r²SCAN and r²SCAN+rVV10 predicts that Sn4GeTe4Se (R3m) has an electronic permittivity of 40.4, an ionic permittivity of 277, a refractive index of 6.36, a birefringence of 0.387, a reflectance below the gap of 0.530 and an electronic polarisability of 66.5 Å³ per formula unit. r²SCAN+U and HSE06 predicts that SnW(PO4)2 (C2/m, No. 12) (remark: has imaginary modes) has an electronic permittivity of 3.59, a refractive index of 1.89, a birefringence of 0.086, a reflectance below the gap of 0.095, an electronic polarisability of 17.7 Å³ per formula unit and a highest polar longitudinal frequency of 1173 cm-1. DFT-r2SCAN gives CaAu2O4 (I4_1/a, No. 88) an electronic permittivity of 6.12, an ionic permittivity of 4.19, a refractive index of 2.47, a birefringence of 0.321, a reflectance below the gap of 0.180 and an electronic polarisability of 13.7 Å³ per formula unit. r²SCAN+U and HSE06 predicts that Ge2VO6 (C2/c) has an electronic permittivity of 3.76, an ionic permittivity of 11.2, a refractive index of 1.94, a birefringence of 0.089, a reflectance below the gap of 0.102 and an electronic polarisability of 13.0 Å³ per formula unit. DFT-r2SCAN gives AgInW2O8 (P2/c, No. 13) an electronic permittivity of 4.98, an ionic permittivity of 8.76, a refractive index of 2.23, a birefringence of 0.135, a reflectance below the gap of 0.145 and an electronic polarisability of 20.6 Å³ per formula unit. In the lab, ZnSO4 (Pnma) shows a refractive index of 1.658 (298 K). DFT-HSE06 gives ZnSO4 (F-43m, No. 216) an electronic permittivity of 1.94, a refractive index of 1.39, a birefringence of 0.000, a reflectance below the gap of 0.027 and an electronic polarisability of 6.72 Å³ per formula unit. r²SCAN and r²SCAN+rVV10 gives PbFCl-type BaHBr an electronic permittivity of 3.72, an ionic permittivity of 4.75, a refractive index of 1.93, a birefringence of 0.009, a reflectance below the gap of 0.101 and an electronic polarisability of 8.49 Å³ per formula unit. Measurements on CaWO4 (I41/a) find an electronic permittivity of 3.65 (scheelite, in the basal plane), a refractive index of 1.918 (scheelite, at 589 nm) and a size of the birefringence of 0.016 (scheelite, at 589 nm, natural). DFT-HSE06 gives tetragonal CaWO4 an electronic permittivity of 3.45, a refractive index of 1.86, a birefringence of 0.011, a reflectance below the gap of 0.090 and an electronic polarisability of 8.37 Å³ per formula unit.